DFT results

Calculations on tetragonal InCuAg<sub>2</sub> (space group I-4m2) with PET-OMAD-S (machine-learned potential) yield a volume of the unit cell of 131.2 Å³, a number of formula units Z of 2 and a volume per atom of 16.39 Å³.
With PBEsol, we obtain for triclinic Sn<sub>4</sub>SiCGe<sub>4</sub> (space group P1) a volume of the unit cell of 237.2 Å³ and a number of formula units Z of 1.
Calculations on tetragonal RuZrSr<sub>2</sub>O<sub>6</sub> (space group I4/m) with r2SCAN yield a cell volume V of 259.9 Å³ and a number of atoms in the cell of 20.
With r2SCAN+U, we obtain for monoclinic VCrLiO<sub>3</sub> (space group C2) a unit cell volume (24 atoms) of 219.8 Å³.
With PBEsol, we obtain for Pb5Si3 (space group Amm2) a cell volume (16 atoms) of 508.0 Å³.
Calculations on trigonal AgCo<sub>2</sub>Rh (space group P3m1) with PW91 yield a unit-cell volume (4 atoms) of 54.28 Å³.
With r2SCAN, we obtain for FeCo3 (space group Pm-3m) a unit cell volume of 44.17 Å³ and a number of formula units Z of 1.
Calculations on cubic germanium selenide with LDA yield a conventional cell volume (Z = 4) of 167.2 Å³.
With PBEsol, we obtain for Rb2ZrBr6 (space group I4/m) a unit cell volume of 600.9 Å³ and a number of atoms in the cell of 18.
With r2SCAN+rVV10, we obtain for monoclinic CuWO<sub>6</sub>N (space group P2<sub>1</sub>) a volume of the unit cell of 234.7 Å³ and a number of atoms in the cell of 18.
Calculations on tetragonal GaLi<sub>3</sub>P<sub>2</sub> (space group P-4m2) with r2SCAN+rVV10 yield a conventional cell volume (6 atoms) of 95.16 Å³.
With r2SCAN, we obtain for monoclinic ordered Zr<sub>1.5</sub>Ti<sub>0.5</sub>GeO<sub>6</sub> (space group C2) a cell volume V of 761.0 Å³, a number of atoms in the cell of 72 and a volume per atom of 10.57 Å³.